| formula | space group | theory | result |
|---|---|---|---|
| Mg-Zr-Al compound MgZr12Al3 | P4/mmm, tetragonal | r²SCAN | convex hull distance ΔE_hull 12 meV atom⁻¹; cohesive energy per atom 5.27 eV/atom; total DOS at the Fermi energy 0.83 per eV per atom; unrenormalized Sommerfeld coefficient γ_0 31.2 mJ/(mol K²); density 5.84 g/cm3 |
| Hf-Ti-Pd compound Hf2TiPd3 | Cmmm, orthorhombic | r²SCAN | convex hull distance ΔE_hull 85 meV atom⁻¹; cohesive energy per atom 5.53 eV/atom; total DOS at the Fermi energy 0.73 per eV per atom; unrenormalized Sommerfeld coefficient γ_0 10.32 mJ/(mol K²); density 11.4 g/cm3; formation energy with SOC -0.581 eV/atom |
| La4Mg7Ge6 | C2/m | r²SCAN | convex hull distance ΔE_hull 0.0 meV atom⁻¹; cohesive energy per atom 3.66 eV/atom; total DOS at the Fermi energy 0.29 per eV per atom; unrenormalized Sommerfeld coefficient γ_0 11.7 mJ/(mol K²); density 4.76 g/cm3 |
| Sr4MnRuO8 | P4/mmm | r2SCAN+U | convex hull distance ΔE_hull 11 meV atom⁻¹; total DOS at the Fermi energy 0.12 per eV per atom; unrenormalized Sommerfeld coefficient γ_0 3.9 mJ/(mol K²); density 5.63 g/cm3 |
| CoV3S8 | P63mc | r²SCAN | convex hull distance ΔE_hull 93 meV atom⁻¹; cohesive energy per atom 4.34 eV/atom; total DOS at the Fermi energy 0.42 per eV per atom; unrenormalized Sommerfeld coefficient γ_0 11.8 mJ/(mol K²); density 3.74 g/cm3 |
| lanthanum copper arsenide LaCuAs | P63/mmc, hexagonal | r²SCAN | convex hull distance ΔE_hull 162 meV atom⁻¹; cohesive energy per atom 4.63 eV/atom; total DOS at the Fermi energy 0.77 per eV per atom; unrenormalized Sommerfeld coefficient γ_0 5.43 mJ/(mol K²); density 7.15 g/cm3 |
| Sc-Mg-Ru-Rh compound Sc5Mg2RuRh2 | P4/mbm, tetragonal | r²SCAN | convex hull distance ΔE_hull 87 meV atom⁻¹; cohesive energy per atom 4.60 eV/atom; total DOS at the Fermi energy 0.60 per eV per atom; unrenormalized Sommerfeld coefficient γ_0 14.3 mJ/(mol K²); density 4.82 g/cm3 |
| Hf-Ni-Zn compound Hf3Ni2Zn | P4/mmm, tetragonal | r²SCAN | convex hull distance ΔE_hull 100 meV atom⁻¹; cohesive energy per atom 5.29 eV/atom; total DOS at the Fermi energy 0.86 per eV per atom; unrenormalized Sommerfeld coefficient γ_0 12.18 mJ/(mol K²); density 12.1 g/cm3; formation energy with SOC -0.320 eV/atom |
| Ca-Rh-Ag compound Ca2RhAg | P4/mmm, tetragonal | r²SCAN | convex hull distance ΔE_hull 24 meV atom⁻¹; cohesive energy per atom 3.45 eV/atom; total DOS at the Fermi energy 0.26 per eV per atom; unrenormalized Sommerfeld coefficient γ_0 2.48 mJ/(mol K²); density 5.45 g/cm3 |
| La5Sb4Te | Immm | r2SCAN+rVV10 | convex hull distance ΔE_hull 3 meV atom⁻¹; cohesive energy per atom 5.10 eV/atom; total DOS at the Fermi energy 0.27 per eV per atom; unrenormalized Sommerfeld coefficient γ_0 6.3 mJ/(mol K²); density 6.28 g/cm3; formation energy with SOC -1.621 eV/atom |
| Cu-Au-Al compound Cu6Au2Al | C2/m, monoclinic | r²SCAN | convex hull distance ΔE_hull 75 meV atom⁻¹; cohesive energy per atom 3.81 eV/atom; total DOS at the Fermi energy 0.26 per eV per atom; unrenormalized Sommerfeld coefficient γ_0 5.49 mJ/(mol K²); density 10.96 g/cm3; formation energy with SOC -0.061 eV/atom |
| Hf-Mn-Al compound Hf2Mn3Al | R-3m, rhombohedral | r²SCAN | convex hull distance ΔE_hull 14 meV atom⁻¹; cohesive energy per atom 4.61 eV/atom; total DOS at the Fermi energy 0.78 per eV per atom; unrenormalized Sommerfeld coefficient γ_0 11.10 mJ/(mol K²); density 9.32 g/cm3; formation energy with SOC -0.281 eV/atom |
| Ti3Ni2Pd2As4 | Pm | r²SCAN | convex hull distance ΔE_hull 12 meV atom⁻¹; cohesive energy per atom 4.66 eV/atom; total DOS at the Fermi energy 0.20 per eV per atom; unrenormalized Sommerfeld coefficient γ_0 5.3 mJ/(mol K²); density 7.51 g/cm3 |
| barium gallium germanide Ba2GaGe3 | Fmmm, orthorhombic | r²SCAN | convex hull distance ΔE_hull 62 meV atom⁻¹; cohesive energy per atom 3.67 eV/atom; total DOS at the Fermi energy 0.53 per eV per atom; unrenormalized Sommerfeld coefficient γ_0 7.44 mJ/(mol K²); density 5.58 g/cm3 |
| Am-Bi compound Am3Bi | P63/mmc, hexagonal | r2SCAN+rVV10 | convex hull distance ΔE_hull 2 meV atom⁻¹; cohesive energy per atom 3.18 eV/atom; total DOS at the Fermi energy 0.91 per eV per atom; unrenormalized Sommerfeld coefficient γ_0 8.60 mJ/(mol K²); density 12.9 g/cm3; formation energy with SOC -0.522 eV/atom |
| Sr-Mg-Pd compound SrMg4Pd2 | P42/mnm, tetragonal | r²SCAN | convex hull distance ΔE_hull 5 meV atom⁻¹; cohesive energy per atom 2.88 eV/atom; total DOS at the Fermi energy 0.46 per eV per atom; unrenormalized Sommerfeld coefficient γ_0 7.63 mJ/(mol K²); density 4.31 g/cm3 |
| BaFeIrAs2 | I-4m2 | r²SCAN | convex hull distance ΔE_hull 62 meV atom⁻¹; cohesive energy per atom 4.59 eV/atom; total DOS at the Fermi energy 0.65 per eV per atom; unrenormalized Sommerfeld coefficient γ_0 7.60 mJ/(mol K²); density 8.34 g/cm3; formation energy with SOC -0.675 eV/atom |
| Y-Ta-Pt-Ga compound Y2TaPt4Ga3 | P-4m2, tetragonal | r²SCAN | convex hull distance ΔE_hull 81 meV atom⁻¹; cohesive energy per atom 5.70 eV/atom; total DOS at the Fermi energy 0.68 per eV per atom; unrenormalized Sommerfeld coefficient γ_0 16.0 mJ/(mol K²); density 12.01 g/cm3; formation energy with SOC -0.952 eV/atom |
| half-Heusler TiIrSn | - | r²SCAN | convex hull distance ΔE_hull 59 meV atom⁻¹; cohesive energy per atom 5.69 eV/atom; total DOS at the Fermi energy 0.86 per eV per atom; unrenormalized Sommerfeld coefficient γ_0 6.09 mJ/(mol K²); density 10.14 g/cm3; formation energy with SOC -0.661 eV/atom |
| V-Fe-Pt compound VFe4Pt | F-43m, cubic | r²SCAN | convex hull distance ΔE_hull 82 meV atom⁻¹; cohesive energy per atom 4.99 eV/atom; total DOS at the Fermi energy 0.57 per eV per atom; unrenormalized Sommerfeld coefficient γ_0 8.04 mJ/(mol K²); density 10.15 g/cm3; formation energy with SOC -0.155 eV/atom |
| Mg-Pd-Ag compound Mg4Pd2Ag | R-3m, rhombohedral | r²SCAN | convex hull distance ΔE_hull 38 meV atom⁻¹; cohesive energy per atom 3.01 eV/atom; total DOS at the Fermi energy 0.36 per eV per atom; unrenormalized Sommerfeld coefficient γ_0 6.02 mJ/(mol K²); density 5.44 g/cm3 |
| Sc2Zn3In3 | Pm | r²SCAN | convex hull distance ΔE_hull 76 meV atom⁻¹; cohesive energy per atom 2.77 eV/atom; total DOS at the Fermi energy 0.33 per eV per atom; unrenormalized Sommerfeld coefficient γ_0 6.24 mJ/(mol K²); density 6.75 g/cm3 |
| MnFe3 | Fm-3m | r²SCAN | convex hull distance ΔE_hull 119 meV atom⁻¹; cohesive energy per atom 4.19 eV/atom; total DOS at the Fermi energy 0.85 per eV per atom; unrenormalized Sommerfeld coefficient γ_0 8.00 mJ/(mol K²); density 7.37 g/cm3 |
| palladium rhodium oxide PdRhO4 | Fdd2, orthorhombic | r²SCAN | convex hull distance ΔE_hull 10 meV atom⁻¹; cohesive energy per atom 4.18 eV/atom; total DOS at the Fermi energy 0.19 per eV per atom; unrenormalized Sommerfeld coefficient γ_0 2.70 mJ/(mol K²); density 7.27 g/cm3 |
| vanadium manganese arsenide VMnAs2 | Pnnm, orthorhombic | r²SCAN | convex hull distance ΔE_hull 9 meV atom⁻¹; cohesive energy per atom 3.95 eV/atom; total DOS at the Fermi energy 0.44 per eV per atom; unrenormalized Sommerfeld coefficient γ_0 4.12 mJ/(mol K²); density 6.25 g/cm3 |
| silver bismuth telluride Ag3BiTe4 | C2/m, monoclinic | r2SCAN+rVV10 | convex hull distance ΔE_hull 42 meV atom⁻¹; cohesive energy per atom 2.85 eV/atom; total DOS at the Fermi energy 0.38 per eV per atom; unrenormalized Sommerfeld coefficient γ_0 7.12 mJ/(mol K²); density 7.96 g/cm3; formation energy with SOC -0.065 eV/atom |
| La-Mg-Pt-Sn compound LaMg2PtSn | I4mm, tetragonal | r²SCAN | convex hull distance ΔE_hull 36 meV atom⁻¹; cohesive energy per atom 4.04 eV/atom; total DOS at the Fermi energy 0.42 per eV per atom; unrenormalized Sommerfeld coefficient γ_0 4.90 mJ/(mol K²); density 6.96 g/cm3; formation energy with SOC -0.767 eV/atom |
| Mg-Zr-Ru compound MgZr4Ru5 | P4/mmm, tetragonal | r²SCAN | convex hull distance ΔE_hull 32 meV atom⁻¹; cohesive energy per atom 6.19 eV/atom; total DOS at the Fermi energy 0.37 per eV per atom; unrenormalized Sommerfeld coefficient γ_0 8.7 mJ/(mol K²); density 8.79 g/cm3 |
| platinum scandium oxide Pt3ScO6 | Cmmm, orthorhombic | r²SCAN | convex hull distance ΔE_hull 108 meV atom⁻¹; cohesive energy per atom 5.14 eV/atom; total DOS at the Fermi energy 0.26 per eV per atom; unrenormalized Sommerfeld coefficient γ_0 6.1 mJ/(mol K²); density 10.35 g/cm3; formation energy with SOC -1.334 eV/atom |
| actinium rhodium silicide Ac2RhSi3 | Fmmm, orthorhombic | r²SCAN | convex hull distance ΔE_hull 7 meV atom⁻¹; cohesive energy per atom 5.31 eV/atom; total DOS at the Fermi energy 0.28 per eV per atom; unrenormalized Sommerfeld coefficient γ_0 4.02 mJ/(mol K²); density 7.55 g/cm3; formation energy with SOC -0.895 eV/atom |
| Ti-Co-Pd compound Ti3CoPd2 | P4/mmm, tetragonal | r²SCAN | convex hull distance ΔE_hull 29 meV atom⁻¹; cohesive energy per atom 4.97 eV/atom; total DOS at the Fermi energy 0.84 per eV per atom; unrenormalized Sommerfeld coefficient γ_0 11.82 mJ/(mol K²); density 7.73 g/cm3 |
| nickel platinum oxide Ni3PtO | Pm-3m, cubic | r²SCAN | convex hull distance ΔE_hull 264 meV atom⁻¹; cohesive energy per atom 4.76 eV/atom; total DOS at the Fermi energy 0.61 per eV per atom; unrenormalized Sommerfeld coefficient γ_0 7.15 mJ/(mol K²); density 11.41 g/cm3; formation energy with SOC -0.253 eV/atom |